Computed values

Formula, Symmetry, Method, Result
Co3Cu, #59, MACE-MPA-0 (machine-learned potential), unit cell volume 89.53 Å³; number of formula units Z 2
VP2O7, #15, r2SCAN+U, unit cell volume (40 atoms) 484.0 Å³; volume per atom 12.10 Å³
Ir2ZnAl, P4/mmm, r²SCAN, unit cell volume 53.72 Å³; number of formula units Z 1
Zr4Ti2MoBi, #38, MACE-MPA-0 (machine-learned potential), unit cell volume (16 atoms) 328.6 Å³
Hg2CdTeSeS, #9, r2SCAN+rVV10, unit cell volume 705.4 Å³; number of formula units Z 4
InBP2, #160, PBEsol+D3(BJ), "unit cell volume (hexagonal axes, 12 atoms) 207.4 Å³"
ScRhCu2, #123, PBEsol, unit cell volume (Z = 1) 54.73 Å³
tungsten dioxydifluoride, #42, r²SCAN, unit cell volume 261.4 Å³; number of atoms in the cell 20
Ga5NP2As2, #160, GFN1-xTB (tight binding), "unit cell volume (hexagonal axes, Z = 3) 635.2 Å³"
ZnHgSeTe, #156, PBE, unit cell volume (4 atoms) 121.4 Å³
HgZnSTe, #160, r²SCAN, unit cell volume (hexagonal axes) 325.8 Å³; number of atoms in the cell 12
Mg3HgSe4, #166, BEEF-vdW, "unit cell volume (hexagonal axes, 24 atoms) 535.7 Å³"
Cd4ZnHgSe6, #1, Stillinger-Weber (force field), unit cell volume (12 atoms) 322.7 Å³
La2Ir3NiP4, P-4m2, PBEsol, unit cell volume (Z = 1) 164.5 Å³
K7Mn2O6I3, #174, r²SCAN, unit cell volume 583.0 Å³; number of atoms in the cell 18
Cu26Au, #225, r²SCAN, unit cell volume (108 atoms) 1261 Å³; volume per atom 11.68 Å³